First-principles data

Crystal, Symmetry, Method, Static permittivity
PdGe₂Se₂S₂, #10, r2SCAN+rVV10, 10